Simulation summary

## chalcopyrite GaAlAs2 (#122), Ga antisite on the Al site (GaAl), at the allowed chemical potentials that minimize its formation energy
r²SCAN with HSE06 band edges results
formation energy with Fermi level at valence band top (charge 0): -0.01 eV

## CdZnGe2P4 (I-4), Li on Zn's site, in the growth that favours it most
r²SCAN with HSE06 band edges results
formation energy with Fermi level at valence band top (charge 0): 1.07 eV
formation energy with Fermi level at valence band top (charge -1): 1.10 eV

## orthorhombic Mg2InSbN4 (#31), C replacing N (CN), 2a site (0, 0.35, 0.1), in equilibrium with the host's decomposition products
r²SCAN with HSE06 band edges results
formation energy with Fermi level at valence band top (charge +2): 2.46 eV
formation energy with Fermi level at valence band top (charge 0): 4.93 eV
formation energy with Fermi level at valence band top (charge -1): 6.77 eV

## tetragonal MgBeSn2P4 (#82), Mg antisite on the Sn site (MgSn), 2d position, fractional coordinates 0, 0.5, 0.75, optimal growth conditions for forming this defect
r²SCAN with HSE06 band edges results
remark: further charges may be stable
formation energy with Fermi level at valence band top (charge -1): 2.87 eV
formation energy with Fermi level at valence band top (charge -2): 3.20 eV